SrTaSbO6 (P-31c, #163) / DFT (r2SCAN) / binding energy Eb of the Frohlich hole polaron 452 meV / Fröhlich polaron binding energy Ep (electron) 200 meV
Mo2SeS3 (P3m1) / DFT (r2SCAN) / binding energy Eb of the Frohlich hole polaron 1 meV / Fröhlich polaron binding energy Ep (electron) 1 meV
TiS3 (P21/m) / DFT (r2SCAN) / binding energy Eb of the Frohlich hole polaron 18 meV / Fröhlich polaron binding energy Ep (electron) 18 meV
Föppl-structure Li2O2 / DFT (r2SCAN) / binding energy Eb of the Frohlich hole polaron 530 meV / Fröhlich polaron binding energy Ep (electron) 247 meV
Cu2BeSnTe4 (I-4, #82) / DFT (r2SCAN) / binding energy Eb of the Frohlich hole polaron 3 meV / Fröhlich polaron binding energy Ep (electron) 2 meV
In6WO12 (R-3) / DFT (r2SCAN) / binding energy Eb of the Frohlich hole polaron 539 meV / Fröhlich polaron binding energy Ep (electron) 85 meV